Calculated properties

Ta3Pt4 (I4/mmm), (110) surface, 9.5 Å film / optPBE-vdW / work function 4.94 eV
U2PN2 (P-3m1), (10-11) surface, 8.7 Å film / PBEsol / work function 2.23 eV
Ti-Co-Al compound Ti3Co5Al2 (P4/mmm, no. 123), (110)-oriented surface, film 8.2 angstroms in thickness / r2SCAN (remark: doubtful) / work function 4.44 eV
Zr5SnSb3 (P63/mcm), (10-10) surface / r2SCAN / work function 4.16 eV
tantalum diselenide, free-standing 2D crystal, untwisted bilayer, Se over a subsurface Se site of the other layer / r2SCAN+D3(BJ) / work function 4.79 eV
Li9Al4Sn5 (P-3m1), (0001) surface, ending in Li over Sn / r2SCAN / work function 2.93 eV
ScCuSi (P-62m), (0001) surface, ending in Sc3Si over Cu3Si2 / r2SCAN / work function 3.85 eV
Ba2IrNiZn6 (R-3m), (10-10) surface, 7.6 Å film / HISS / work function 2.89 eV
V3Cr2B6 (vanadium chromium boride) (Cmmm, no. 65), (111)-oriented surface, nonmagnetic calculation / r2SCAN / work function 4.83 eV
Cu3Ba2O4Cl2 (I4/mmm, no. 139), (103)-oriented surface, terminated by Cu over O2Cl / r2SCAN / work function 3.53 eV
Pd8Ga2Te (palladium gallium telluride) (P4/mmm, no. 123), (101)-oriented surface / r2SCAN / work function 4.52 eV
Mg2Rh3Si (Cmmm), (010) surface, 6.3 Å film / r2SCAN+SOC / work function 4.47 eV
LaAuN (lanthanum gold nitride) (P4/nmm, no. 129), (100)-oriented surface, film 9.1 angstroms in thickness / r2SCAN / work function 2.91 eV
Ir2Pt6BeSi3 (iridium platinum beryllium silicide) (P-4m2, no. 115), (114)-oriented surface / r2SCAN / work function 5.15 eV
Mn3Sr2As2O2 (I4/mmm, no. 139), (100)-oriented surface, film 7.8 angstroms in thickness / HSE06 (remark: doubtful) / work function 3.28 eV
Mg-Ag-In compound Mg4Ag2In5 (P2/m, no. 10), (001)-oriented surface, terminated by MgIn over In / r2SCAN / work function 3.87 eV